{"formula": "ordered Al0.25Ga0.75P", "sg": "No. 215", "xc": "revPBE", "cell volume (8 atoms) [Å³]": 172.6}
{"formula": "CaSnGe3O9", "sg": "C2", "xc": "HSE", "cell volume (Z = 2) [Å³]": 365.6}
{"formula": "3R-LaCuO2", "xc": "PET-OMAD-S (machine-learned potential)", "cell volume (hexagonal axes, Z = 3) [Å³]": 216.1}
{"formula": "defect chalcopyrite CdIn2Te4", "sg": "No. 82", "xc": "SevenNet-l3i5 (machine-learned potential)", "cell volume [Å³]": 524.2, "number of formula units Z": 2}